Computed values

According to r²SCAN+rVV10 shifted to the HSE06 gap, In₅AlCl₈ in F-43m has an optical absorption edge at 10 μm⁻¹ (direct transitions only) of 4.10 eV, a direct absorption coefficient at 589 nm of 0.00 per μm and a theoretical maximum power conversion efficiency of a 0.5 μm thick solar cell from direct absorption of 0.0 %. At the r²SCAN shifted to the HSE06 gap level, SrCaHfSnO₆ in F-43m shows an optical absorption edge at 10 μm⁻¹ (direct transitions only) of 6.49 eV, a direct absorption coefficient at 589 nm of 0.00 per μm and a theoretical maximum power conversion efficiency of a 0.5 μm thick solar cell from direct absorption of 0.0 %. At the r²SCAN shifted to the HSE06 gap + spin-orbit coupling level, Cs₂Pb₂TeS₂ in C2/m shows an optical absorption edge at 10 μm⁻¹ (direct transitions only) of 1.70 eV and a theoretical maximum power conversion efficiency of a 0.5 μm thick solar cell from direct absorption of 26.3 %. At the r²SCAN shifted to the HSE06 gap + spin-orbit coupling level, Cs₂PtC₂ in P-3m1 shows an optical absorption edge at 10 μm⁻¹ (direct transitions only) of 1.85 eV and a theoretical maximum power conversion efficiency of a 0.5 μm thick solar cell from direct absorption of 26.9 %. According to r²SCAN shifted to the HSE06 gap, K2ScGaF6 in Fm-3m has an optical absorption edge at 10 μm⁻¹ (direct transitions only) of 5.30 eV, a direct absorption coefficient at 589 nm of 0.00 per μm and a theoretical maximum power conversion efficiency of a 0.5 μm thick solar cell from direct absorption of 0.0 %. At the r²SCAN+U shifted to the HSE06 gap level, KUO3 in Pm-3m shows an optical absorption edge at 10 μm⁻¹ (direct transitions only) of 5.09 eV, a direct absorption coefficient at 589 nm of 0.00 per μm and a theoretical maximum power conversion efficiency of a 0.5 μm thick solar cell from direct absorption of 0.0 %.